Calculated properties

Q: What does r²SCAN + SOC give for electrons in BaMgSe2 (Cmcm)?
A: The Seebeck coefficient at 300 K and a carrier concentration of 1e+18 cm⁻³ is -399 uV/K, the Seebeck coefficient at 300 K and a carrier concentration of 1e+19 cm⁻³ is -209 uV/K and the Seebeck coefficient at 300 K and a carrier concentration of 1e+20 cm⁻³ is -67 uV/K.

Q: What does r²SCAN+rVV10 with HSE06 band edges give for HfO2 (10-1) (P2_1/c) covered by NiSb (10-10) (P6_3/mmc), fit 2 (remark: this method failed a lab check: a barrier's change between two metals on one substrate)?
A: The n-type Schottky barrier is 2.28 eV and the p-type Schottky barrier is 3.38 eV.

Task: estimate the r²SCAN+rVV10 result for Li4Pm3TmTe8 (R-3m).
Answer: energy spacing of the two uppermost valence bands 0.02 eV

Q: What does r²SCAN + SOC give for ordered Cs0.2K0.8Cl (Immm)?
A: The bandgap (r2SCAN, SOC included) is 5.60 eV.

Task: estimate the r²SCAN+U shifted to the HSE06 gap result for CaFeSi4O10 (P4/ncc).
Answer: static index of refraction (electronic only) 1.62, ion-clamped dielectric constant 2.61, real part of the complex refractive index at 589 nm 1.63, long-wavelength Δn 0.010, Δn at 589 nm 0.012 and Abbe value 58

Task: estimate the r²SCAN+U result for Y2ScVO6 (R3).
Answer: energy above hull (E_hull) 59 meV atom⁻¹ and D_calc 5.00 g cm⁻³

Task: estimate the r²SCAN+rVV10 result for Cu2MgGeTe4 (I-42m).
Answer: root mean square atomic displacement (Te, ∥ c, 298 K) 0.112 Å and rms vibrational amplitude of tellurium in a direction perpendicular to c at 298 K 0.113 Å

Task: estimate the r2SCAN result for Na2CdSiSe3S (Cm).
Answer: formation energy per atom -0.96 eV per atom

Task: estimate the r2SCAN result for Y4RhBi (P21/m).
Answer: second-order elastic constant C44 29.8 GPa, second-order elastic constant C55 32.5 GPa, second-order elastic constant C15 -17.0 GPa and second-order elastic constant C35 4.8 GPa

Q: What does r2SCAN give for CrFe2Ir (I-4m2) (remark: metallic, and in good metals electrons carry most of the heat)?
A: The bulk-to-shear modulus ratio is 2.22, the longitudinal speed of sound is 5.00 km/s, the shear wave velocity is 2.65 km/s, the average speed of sound is 2.97 km/s, the θ_Debye is 376 K and the lower limit of lattice thermal conductivity is 1.0 W/(m·K).

Task: estimate the r²SCAN+rVV10 result for BiMnSe3 (P2_1/m).
Answer: magnetic polarization J 0.37 T and degree of spin polarisation at the Fermi energy 100 %

Q: What does r2SCAN give for NaBe2F5 (C2)?
A: The effective mass of electrons is 0.67 m_e.